We ran PBEsol, for the best-conducting or the mean polarisation on Al₁₅HoCa₄ in No. 166 (wavelength: 532, thickness: 10) (remark: above a zero of ε1 at 0.97 eV that is too damped to count) and found that its lowest plasmon resonance energy (max-conductivity or avg. polarization) is 13.87 eV. We ran PBEsol, for the best-conducting or the mean polarisation on Y₆Ca₂SbSe₇ in No. 225 (wavelength: 555, thickness: 200) (remark: above a zero of ε1 at 1.84 eV that is too damped to count) and found that its lowest plasmon resonance energy (max-conductivity or avg. polarization) is 14.77 eV.